PF3 in Ama2 (+0.75% biaxial strain in the (100) plane) was studied in r2SCAN+D4, where its m_e* equals 1.87 m_e.
Within r²SCAN, O13Sc2Zr5 in R3 is found to have a m_e* of 4.70 m_e.
O6OsRa2Y in Fm-3m was studied in r²SCAN, where its m_e* equals 0.81 m_e.
Within r2SCAN+rVV10, BrCl3Cs2Hg in Immm is found to have a m_e* of 0.61 m_e.